Formula, Symmetry, Case, Theory, Total magnetic moment per atom [μ_B/atom], measured
MoNi8, I4/mmm, -, r²SCAN, 0.19, -
La2Cu(SeO3)4, P21/c, -, r2SCAN+U, 0.00, -
triiron silicide (Fe3Si), P63/mmc, -, r²SCAN, 1.79, "Fe3Si (D0_3, Fm-3m): saturation moment per atom 1.15 μB (polycrystal, 300 K, MPMS magnetometry)"
ScAgCu2F8, I-4, +1.2% biaxial strain in the (001) plane, PBE0, 0.17, -
FeReF7, C2/m, -, r2SCAN+U+rVV10, 0.00, -
FeNi7Pd2, P2/m, -, r²SCAN, 0.88, -
ZrMo3S5Te3, P3m1, -, rev-vdW-DF2, 0.03, -
Sc2Ru3Al, P63/mmc, -, r²SCAN, 0.33, -
LaCr3As3, P21/m, -, HSE06+D3, 0.00, -
nickel rhodite (NiRh2O4), Imma, -, r2SCAN+U, 0.00, -
Zr3In2Al, P4/mmm, -, r²SCAN, 0.00, -
CsTlWCl6, P312, -, r2SCAN+U+rVV10, 0.00, -
Ti7Sn, I4/mmm, -, r2SCAN+SOC, 0.08, -
K3NpCl7, Cm, -, r2SCAN+rVV10, 0.27, -
Ca5Si7, P-62m, -, vdW-DF-cx, 0.00, -
BiCuTe2, P3m1, -, r2SCAN+rVV10, 0.00, -
FeGeF6, P-1, -, r2SCAN+U, 0.00, -
GaCr3VTe8, R3m, -, r2SCAN+rVV10, 0.77, -
Li2BaMnV2O8, P-3, -, r2SCAN+U, 0.00, -
Na2LaPuS4, P2/m, -, r²SCAN, 0.62, -
Cu2InSn2, P4/nmm, -, r²SCAN, 0.00, -
NiFe2Se4, C2/m, "-2.25% biaxial strain in (001), no Poisson relaxation", GGA-PBEsol, 0.16, -
Ba2NiTe4O10Cl2, P-1, -, r2SCAN+U, 0.00, -
Ni15PtGe4, P4/mmm, -, r²SCAN, 0.21, -